r2SCAN+rVV10 shifted to the HSE06 gap gives rhombohedral ordered NaBa₀.₅Ca₀.₅Cl₃ (R3, #146) a zero-frequency electronic refractive index of 1.64, an electronic contribution to the dielectric constant of 2.68, an index of refraction at 589 nm of 1.66, a long-wavelength birefringence of 0.011, a birefringence at 589 nm of 0.012 and an Abbe value of 46.
r2SCAN+rVV10 shifted to the HSE06 gap predicts that tetragonal RbTl(SeH)₂ (I4/m, #87) has a zero-frequency electronic refractive index of 2.36, an electronic contribution to the dielectric constant of 5.57, an index of refraction at 589 nm of 2.57, a long-wavelength birefringence of 0.096, a birefringence at 589 nm of 0.101 and a direct absorption edge (α = 1 μm⁻¹) of 2.76 eV.
r2SCAN shifted to the HSE06 gap gives monoclinic CoGeS (P2₁, #4) a zero-frequency electronic refractive index of 4.57, an electronic contribution to the dielectric constant of 20.9, an index of refraction at 589 nm of 4.65, a long-wavelength birefringence of 0.220, a birefringence at 589 nm of 0.537 and a direct absorption edge (α = 1 μm⁻¹) of 1.04 eV.
r2SCAN shifted to the HSE06 gap gives tetragonal Sr₂NiH₅ (I4mm, #107) a zero-frequency electronic refractive index of 2.58, an electronic contribution to the dielectric constant of 6.65, an index of refraction at 589 nm of 2.16, a long-wavelength birefringence of 0.209, a birefringence at 589 nm of 1.386 and a direct absorption edge (α = 1 μm⁻¹) of 0.96 eV.